DFT results

wolframite-type ScTaO₄, Ta on the Sc site (Ta_Sc) / HSE06 (remark: further charges may be stable) / zero-phonon line for hole capture in charge state +1 4.56 eV / Franck-Condon shift d_FC for capture of a hole by a center of charge +1 0.89 eV / average vibrational quantum for hole capture by a center of charge +1 91 meV / Huang–Rhys factor (lower bound) for hole capture in the +1 charge state 9.8 / classical barrier for nonradiative hole capture in charge state +1 3.78 eV / PL peak position for radiative hole capture by the +1 charge state 3.67 eV
MnZn₃Te₄ [P-42m], -1.6% biaxial strain in the (110) plane / HSE06 / out-of-plane strain ε_⊥ for the (110) orientation 1.308 %
YHf3N4 [Cmmm] / r2SCAN / ΔH_f -1.91 eV per atom
α-Al₂O₃ [R-3c], Zr–C complex (Zr_Al–C_Al) / HSE06 (remark: C_Al–Zr_Al(0) has rearranged away from the named sites) / total magnetisation (charge state 0) 0 μB